Simulation summary

Crystal; Symmetry; Theory; Remark; Result
YFeF6; P42/m; DFT-r2SCAN; another spin order may be lower; total spin moment 5.00 μB/formula unit
KMnO2Tl; Ama2; PBE+U; -; net magnetisation per formula unit 0.00 μB
Cu8Mo3O20S; Pm; DFT-HSE06; -; total magnetic moment 0.00 μB per formula unit
InN6W2Y; P2_1/m; DFT-r2SCAN; -; magnetic moment 0.00 μB per formula unit
AsCaIr; P2_13; r²SCAN+rVV10; -; net moment 0.00 μB/formula unit
GdIn2N6Sc3; P3m1; PBEsol+SOC; another spin order may be lower; net moment per formula unit 6.95 μB
Fe3Al2Si3O12; Ia-3d; PBE0; -; magnetic moment per formula unit 4.0 μB
AgLiO6Ta2; R3; r²SCAN+rVV10; -; net magnetic moment 0.00 μB per formula unit
Ca3Pt2; R-3; DFT-r2SCAN; -; total magnetic moment 0.00 μB per formula unit
Ga11LiNb18; C2; DFT-r2SCAN; -; total magnetic moment 0.00 μB per formula unit
Mn2RuSi; F-43m; DFT-HSE06; other calculations of this phase find no net moment; net magnetisation per formula unit 8.00 μB
O5Sb2V; C2/c; DFT-PBE; -; total spin moment 0.00 μB per formula unit